CuF6Fe (space group #148); r2SCAN+U; energy above the convex hull: 0.0 meV per atom; D_calc: 4.07 g/cc
Cl3F2Rb3Tl2 (space group #139); r2SCAN+rVV10; ΔE_f: -2.04 eV per atom
CaCu2S2 (space group #164); DD-RSH-CAM; theoretical band gap E_g: 2.96 eV
Ca2InRh (space group #8); r2SCAN+rVV10; imaginary dielectric function ε_2 (interband only) at 0.5 eV: 55; imaginary dielectric function ε_2 (interband only) at 0.75 eV: 30; imaginary dielectric function ε_2 (interband only) at 1 eV: 20; imaginary dielectric function ε_2 (interband only) at 1.25 eV: 13; imaginary dielectric function ε_2 (interband only) at 1.5 eV: 12; imaginary dielectric function ε_2 (interband only) at 2 eV: 14
ordered CuIn0.5Al0.5Te2 (space group #121), (001) surface, terminated by half a layer of Cu over 2 Te; r2SCAN+rVV10; surface energy per unit area: 0.42 J/m^2
alpha-Mn3O4, based on the r²SCAN + U crystal structure; PBE0; theoretical band gap E_g: 3.53 eV
Al3PZr5 (space group #193); DFT-r2SCAN (remark: metallic, and in good metals electrons carry most of the heat); ratio of bulk to shear moduli (K/G): 1.67; longitudinal sound velocity v_L: 6.09 km s⁻¹; transverse wave speed c_T: 3.52 km s⁻¹; v_m: 3.90 km s⁻¹; Debye temperature T_D: 429 K; minimum lattice thermal conductivity κ_min: 0.99 W/m·K
C10H13NO5Rh (space group #2); r2SCAN+rVV10; EFG tensor eigenvalue V_zz for N: -6.93 ×10²¹ V/m²; EFG asymmetry parameter η at the N site: 0.21; N quadrupolar coupling magnitude: 3.43 MHz; highest NQR transition frequency for N: 2.75 MHz; EFG tensor eigenvalue V_zz for Rh: -15.3 ×10²¹ V/m²; EFG asymmetry parameter η at the Rh site: 0.24
α-Zr (space group P63/mmc), dilute Hf solute; DFT-r2SCAN (remark: it replaces Zr); solution energy E_sol (elemental solute reference): 0.00 eV; E_sol at the solubility limit: 0.09 eV; volume difference relative to the pure host: -1.2 Å³ per solute atom; strongest solute–vacancy binding energy among neighboring sites: -0.04 eV
HfN8Sc3Zr4 (space group #166); DFT-r2SCAN; imaginary dielectric function ε_2 (interband only) at 3 eV: 1.7; imaginary dielectric function ε_2 (interband only) at 5 eV: 5.1
Co2FeMnP2 (space group #26); DFT-r2SCAN; Mn 3d contribution to N(E_F) in states per eV per Mn atom: 0.16; Fe 3d contribution to N(E_F) in states per eV per Fe atom: 0.23; Co 3d contribution to N(E_F) in states per eV per Co atom: 0.27; P 3p contribution to N(E_F) in states per eV per P atom: 0.047
Ag2Cl8CrTl (space group #10); r2SCAN+U+rVV10; centre of gravity of the occupied Cr 3d states with respect to the top of the valence band: -3.03 eV; per-atom electron population of the occupied Cl(3p) states: 5.4; centre of gravity of the occupied Cl 3p states with respect to the top of the valence band: -2.98 eV